{"compound": "CaAg2Al5", "space_group": "Immm", "method": "r2SCAN", "real part of the dielectric constant at a wavelength of 633 nm": -0.26, "imaginary part of the dielectric constant at a wavelength of 633 nm": 33}
{"compound": "Ca2Pd3Al4Si", "space_group": "P-4m2", "method": "r2SCAN", "real part of the dielectric constant at a wavelength of 633 nm": -10, "imaginary part of the dielectric constant at a wavelength of 633 nm": 14}
{"compound": "Al2Cu15Y2", "space_group": "R-3m, No. 166", "method": "r2SCAN", "real part of the dielectric constant at a wavelength of 633 nm": -11, "imaginary part of the dielectric constant at a wavelength of 633 nm": 11}
{"compound": "N3Zr4", "space_group": "C2/m, No. 12", "method": "r2SCAN", "real part of the dielectric constant at a wavelength of 633 nm": -0.09, "imaginary part of the dielectric constant at a wavelength of 633 nm": 17}
{"compound": "CGa4N3Zr8", "space_group": "P-3m1, No. 164", "method": "r2SCAN", "real part of the dielectric constant at a wavelength of 633 nm": 4.4, "imaginary part of the dielectric constant at a wavelength of 633 nm": 21}
{"compound": "FeB-type zirconium monosilicide", "method": "r2SCAN", "real part of the dielectric constant at a wavelength of 633 nm": 0.90, "imaginary part of the dielectric constant at a wavelength of 633 nm": 19}
{"compound": "Ag2AlZn2", "space_group": "C2/c, No. 15", "method": "r2SCAN", "real part of the dielectric constant at a wavelength of 633 nm": -2.2, "imaginary part of the dielectric constant at a wavelength of 633 nm": 28}
{"compound": "AlGa5Sc6", "space_group": "Immm, No. 71", "method": "r2SCAN", "real part of the dielectric constant at a wavelength of 633 nm": -1.6, "imaginary part of the dielectric constant at a wavelength of 633 nm": 28}
{"compound": "Hf5Co4", "space_group": "C2/m", "method": "r2SCAN", "real part of the dielectric constant at a wavelength of 633 nm": -0.10, "imaginary part of the dielectric constant at a wavelength of 633 nm": 26}
{"compound": "ScMgZrAl", "space_group": "F-43m", "method": "r2SCAN", "real part of the dielectric constant at a wavelength of 633 nm": -4.2, "imaginary part of the dielectric constant at a wavelength of 633 nm": 19}
{"compound": "Mg2Cu2AgZn5", "space_group": "P4/mbm", "method": "r2SCAN", "real part of the dielectric constant at a wavelength of 633 nm": -28, "imaginary part of the dielectric constant at a wavelength of 633 nm": 18}
{"compound": "Ba4PtCu3", "space_group": "Pmm2", "method": "r2SCAN", "real part of the dielectric constant at a wavelength of 633 nm": -3.1, "imaginary part of the dielectric constant at a wavelength of 633 nm": 11}
{"compound": "dititanium nitride", "space_group": "R-3m, No. 166", "method": "r2SCAN", "real part of the dielectric constant at a wavelength of 633 nm": 1.2, "imaginary part of the dielectric constant at a wavelength of 633 nm": 18}
{"compound": "Sc3PtSi3", "space_group": "C2/m", "method": "r2SCAN", "real part of the dielectric constant at a wavelength of 633 nm": 4.7, "imaginary part of the dielectric constant at a wavelength of 633 nm": 16}
{"compound": "NiSbY", "space_group": "P63/mmc, No. 194", "method": "r2SCAN", "real part of the dielectric constant at a wavelength of 633 nm": 0.12, "imaginary part of the dielectric constant at a wavelength of 633 nm": 14}
{"compound": "MoSi", "space_group": "Cmcm, No. 63", "method": "r2SCAN", "real part of the dielectric constant at a wavelength of 633 nm": 12, "imaginary part of the dielectric constant at a wavelength of 633 nm": 19}
{"compound": "SrLaIn", "space_group": "Pnma", "method": "r2SCAN", "real part of the dielectric constant at a wavelength of 633 nm": -4.1, "imaginary part of the dielectric constant at a wavelength of 633 nm": 20}
{"compound": "B2 MgY", "method": "r2SCAN", "real part of the dielectric constant at a wavelength of 633 nm": -2.1, "imaginary part of the dielectric constant at a wavelength of 633 nm": 18}
{"compound": "AlMo4V5", "space_group": "P4/mmm, No. 123", "method": "r2SCAN", "real part of the dielectric constant at a wavelength of 633 nm": -1.7, "imaginary part of the dielectric constant at a wavelength of 633 nm": 27}
{"compound": "Ir6PSc2", "space_group": "Fm-3m, No. 225", "method": "r2SCAN", "real part of the dielectric constant at a wavelength of 633 nm": 13, "imaginary part of the dielectric constant at a wavelength of 633 nm": 33}
{"compound": "C2Nb4PS", "space_group": "P-6m2, No. 187", "method": "r2SCAN", "real part of the dielectric constant at a wavelength of 633 nm": -3.7, "imaginary part of the dielectric constant at a wavelength of 633 nm": 14}
{"compound": "P2Pd4Sr", "space_group": "P42/mnm, No. 136", "method": "r2SCAN", "real part of the dielectric constant at a wavelength of 633 nm": -5.5, "imaginary part of the dielectric constant at a wavelength of 633 nm": 12}
{"compound": "Bi2In2Sn3", "space_group": "Pnnm, No. 58", "method": "r2SCAN+rVV10", "real part of the dielectric constant at a wavelength of 633 nm": -35, "imaginary part of the dielectric constant at a wavelength of 633 nm": 25}
{"compound": "Ag6MgZn6", "space_group": "Immm, No. 71", "method": "r2SCAN", "real part of the dielectric constant at a wavelength of 633 nm": -26, "imaginary part of the dielectric constant at a wavelength of 633 nm": 24}
{"compound": "CoIrLa6Pt2", "space_group": "R3, No. 146", "method": "r2SCAN", "real part of the dielectric constant at a wavelength of 633 nm": -2.7, "imaginary part of the dielectric constant at a wavelength of 633 nm": 18}
{"compound": "Sc3Zr2N4", "space_group": "R-3m", "method": "r2SCAN", "real part of the dielectric constant at a wavelength of 633 nm": -9.9, "imaginary part of the dielectric constant at a wavelength of 633 nm": 14}
{"compound": "GeSn2Y", "space_group": "P4/mmm, No. 123", "method": "r2SCAN", "real part of the dielectric constant at a wavelength of 633 nm": -18, "imaginary part of the dielectric constant at a wavelength of 633 nm": 25}
{"compound": "HoNiSn", "space_group": "P-62m, No. 189", "method": "r2SCAN", "real part of the dielectric constant at a wavelength of 633 nm": 0.71, "imaginary part of the dielectric constant at a wavelength of 633 nm": 24}
{"compound": "Ba2CuO4", "space_group": "I4/mmm", "method": "r2SCAN", "real part of the dielectric constant at a wavelength of 633 nm": 1.2, "imaginary part of the dielectric constant at a wavelength of 633 nm": 6.4}
{"compound": "MgNi4P2", "space_group": "P42/mnm, No. 136", "method": "r2SCAN", "real part of the dielectric constant at a wavelength of 633 nm": -6.0, "imaginary part of the dielectric constant at a wavelength of 633 nm": 15}
{"compound": "Sc3Pd2", "space_group": "P4/mbm", "method": "r2SCAN", "real part of the dielectric constant at a wavelength of 633 nm": -6.3, "imaginary part of the dielectric constant at a wavelength of 633 nm": 13}
{"compound": "La2Pd2Sb", "space_group": "P4/mbm", "method": "r2SCAN", "real part of the dielectric constant at a wavelength of 633 nm": 0.54, "imaginary part of the dielectric constant at a wavelength of 633 nm": 16}